Simulation summary

vdW-DF2 run on W2MoCrN4 (P-62m) finished: electronic DOS in a window of about ±0.4 eV centered on the Fermi energy = 0.534 states/eV per atom, spin polarization near the Fermi level = 3.60 %, highest spin moment of any atom = 0.320 μB
HSE06 run on NbRb2Cl5F (I4mm) finished: largest magnitude of the magnetisation integrated over one Nb-centred atomic sphere = 0.42 μB
PBEsol run on omega-Zr (P6/mmm) finished: lowest zone-centre optic mode frequency (negative when imaginary) = 67.69 cm^-1, phonon-limited basal-plane resistivity at 300 K = 40.93 μΩ cm, dimensionless electron–phonon coupling λel-ph = 0.623, electron mean free path at 300 K = 3.443 nm; vs experiment: Zr (P63/mmc): electron–phonon coupling constant = 0.41 (empirical value); Zr (hcp, P63/mmc): resistivity = 41.7 μΩ cm (298 K)
r2SCAN run on RuGd2LiO6 (P21/c) finished: E_form = -2.68 eV atom⁻¹
r2SCAN run on In5CoSc (P4/mmm) finished: ρλ figure of merit along the worst transport axis = 25.5 ×10⁻¹⁶ Ω m²
r2SCAN run on IrRuLa2P2O2 (P-4m2) finished: mean Bader effective charge QB of La = 2.01 e, mean Bader effective charge QB of Ru = -0.04 e, mean Bader effective charge QB of Ir = -0.51 e, mean Bader effective charge QB of P = -0.39 e, mean Bader effective charge QB of O = -1.34 e
r2SCAN + SOC run on InZnTlS3 (P21/m) finished: valence-band spin splitting = 0.00 meV, linear spin-splitting coefficient for holes = 0.00 eV Å, conduction-band spin splitting = 0.00 meV, spin-splitting parameter α of the conduction band = 0.00 eV Å
r2SCAN with HSE06 band edges run on HfCu2Te2S (C2/m), point defect V(S), in the growth that favours it most finished: midgap formation energy = 2.29 eV
r2SCAN run on ZnP (Pbca) finished: E_form = -0.25 eV atom⁻¹
PBE0 run on beta-silicon nitride, C(Si)-Al(Si) associate (remark: the host may rearrange around Al_Si–C_Si(+1)) finished: E_bind (Al(Si)[0] + C(Si)[+] ⇌ (Al(Si)–C(Si))[+], positive if bound) = 0.62 eV
HSE06 run on MnFrBr2Cl (Cmcm) (remark: not the ground state) finished: Γ-point frequency of the computational cell's topmost phonon branch = 258.4 cm^-1, highest spin moment of any atom = 4.601 μB, enthalpy of mixing ΔH_mix from the P63/mmc end members FrMnCl3 and FrMnBr3 = 1.299 meV atom⁻¹
r2SCAN run on RuPuSr2O6 (P21/c) finished: shortest Ru–O bond length = 1.97 Å, shortest Pu–O bond length = 2.19 Å, shortest Sr–O bond length = 2.53 Å
r2SCAN+D3(BJ) run on KRb2Cl3 (P-3m1) (remark: doubtful: it includes the strain energy of another functional's geometry) finished: E_form = -2.29 eV atom⁻¹
r2SCAN+U run on CrLaSbO6 (Cc), at 600 K finished: lattice component of thermal conductivity (κl) = 2.5 W/(m·K), isotopically pure lattice thermal conductivity = 2.5 W/(m·K), κL at 100 nm grain size = 2.1 W/(m·K), thermal diffusivity of the lattice = 0.87 mm²/s, volumetric heat capacity at constant volume = 2.86 MJ/(m³ K), heat-capacity-weighted anharmonic linewidth (% of frequency) = 4.0
r2SCAN+rVV10 run on LiI (P63mc) finished: E_form = -1.36 eV atom⁻¹; vs experiment: LiI (Fm-3m): formation enthalpy = -64.8 kcal/mol, or -1.41 eV/atom (single crystal, 298 K)
HSE06 + SOC run on ZnGeP2O8 (C2/m), valence-band holes finished: thermopower at 900 K for a doping level of 1e+18 cm⁻³ = 717 uV/K, thermopower at 900 K for a doping level of 1e+19 cm⁻³ = 519 uV/K, thermopower at 900 K for a doping level of 1e+20 cm⁻³ = 323 uV/K, thermopower at 900 K for a doping level of 1e+21 cm⁻³ = 146 uV/K